First-principles data

At the DFT (r2SCAN) level, TbAsO4 (I41/amd) shows an entropy of lattice vibrations at 50 K of 7.2 J/(mol K), an entropy of lattice vibrations at 100 K of 30.6 J/(mol K), an entropy of lattice vibrations at 200 K of 78.6 J/(mol K), an entropy of lattice vibrations at 298 K of 118.8 J/(mol K), an entropy of lattice vibrations at 600 K of 205.8 J/(mol K) and an entropy of lattice vibrations at 1000 K of 277.8 J/(mol K).
At the DFT (r2SCAN) level, Pt5AgSi (P4/mmm) shows an entropy of lattice vibrations at 50 K of 40.6 J/(mol K), an entropy of lattice vibrations at 100 K of 110.6 J/(mol K), an entropy of lattice vibrations at 200 K of 209.3 J/(mol K), an entropy of lattice vibrations at 298 K of 273.7 J/(mol K), an entropy of lattice vibrations at 600 K of 392.7 J/(mol K) and an entropy of lattice vibrations at 1000 K of 480.9 J/(mol K).
At the DFT (r2SCAN) level, perovskite holmium scandium oxide (HoScO3) shows an entropy of lattice vibrations at 50 K of 8.0 J/(mol K), an entropy of lattice vibrations at 100 K of 26.0 J/(mol K), an entropy of lattice vibrations at 200 K of 66.5 J/(mol K), an entropy of lattice vibrations at 298 K of 102.0 J/(mol K), an entropy of lattice vibrations at 600 K of 178.0 J/(mol K) and an entropy of lattice vibrations at 1000 K of 239.0 J/(mol K).
At the DFT (r2SCAN) level, AgSeF6 (Fm-3m) shows an entropy of lattice vibrations at 50 K of 40.8 J/(mol K), an entropy of lattice vibrations at 100 K of 98.4 J/(mol K), an entropy of lattice vibrations at 200 K of 192.8 J/(mol K), an entropy of lattice vibrations at 298 K of 260.8 J/(mol K), an entropy of lattice vibrations at 600 K of 392.0 J/(mol K) and an entropy of lattice vibrations at 1000 K of 492.0 J/(mol K).